Calculated properties

Compound, Symmetry, Method, Result
Bi2Te3-type In2Te3, -, r2SCAN+D3(BJ), volume of the conventional unit cell (hexagonal axes) 463.4 Å³; number of atoms in the cell 15; volume per atom 30.90 Å³
SiBiSe3, R-3, rev-vdW-DF2, "volume of the conventional unit cell (hexagonal axes, 30 atoms) 821.0 Å³"
AuSbSe2, P3m1, DFT (r2SCAN), unit cell volume 118.4 Å³; number of formula units Z 1
HfNbS3Te, P3m1, rev-vdW-DF2, unit cell volume (6 atoms) 132.5 Å³; volume per atom 22.08 Å³
Rb2KHgF5, Immm, DFT (r2SCAN), cell volume (Z = 2) 374.4 Å³; volume per atom 20.80 Å³
AlTaO4, C2/m, DFT (r2SCAN), conventional cell volume 282.0 Å³; number of atoms in the cell 24
NbS2, P63mc, rev-vdW-DF2, unit-cell volume 115.7 Å³; number of formula units Z 2
LiAlP2S6, P-31c, HSE06+D3, unit-cell volume 372.0 Å³; number of atoms in the cell 20
Zr3MoCN3, P4/mmm, MACE-MPA-0 (machine-learned potential), volume of the unit cell (Z = 1) 94.32 Å³; volume per atom 11.79 Å³
CoIrCuZn, F-43m, DFT (r2SCAN), volume of the unit cell (Z = 4) 205.5 Å³; volume per atom 12.85 Å³
HfRuN, P4/nmm, DFT (r2SCAN), unit cell volume 75.29 Å³; number of atoms in the cell 6
Sr2Cu2Sn3, Cmcm, DFT (r2SCAN), conventional cell volume 709.5 Å³; number of formula units Z 4